DFT results

crystal & space group & system & functional & remark & result \\
\hline
hexagonal La2O3 & P-3m1 & Hf on La's site next to Si on La's site & HSE06 & the host may rearrange around Hf_La–Si_La(+5); shallow levels aren't counted & maximum stable charge 5 e \\
diamond-cubic germanium & - & nitrogen-vacancy complex (NGe–VGe) & HSE06 & shallow levels aren't counted & maximum stable charge 0 e; lowest stable charge state -3 e \\
diamond cubic silicon & Fd$\bar{3}$m & germanium–zinc complex (GeSi–ZnSi) & HSE06 & shallow levels aren't counted & maximum stable charge 1 e; lowest stable charge state -2 e \\
zinc-blende boron nitride & - & carbon-for-nitrogen substitution (CN) & HSE06 & shallow levels aren't counted & maximum stable charge 1 e; lowest stable charge state -1 e \\